First-principles data

crystal & symmetry & method & result \\
\hline
Li2InAsI6 & R-3 & PBE0 & cell volume (hexagonal axes) 1115 Å³; number of formula units Z 3 \\
Li5RuO4 & C2/m & MACE-MPA-0 (machine-learned potential) & cell volume 213.5 Å³; number of formula units Z 2 \\